DFT results

Pd₃PtSi₂ (I4̄2d) was studied in PBEsol, where its unit-cell volume (24 atoms) equals 363.0 Å³ and its volume per atom equals 15.12 Å³.
Within PBEsol, CaGa₂SSe₃ (P1) is found to have a unit cell volume of 174.3 Å³, a number of formula units Z of 1 and a volume per atom of 24.90 Å³.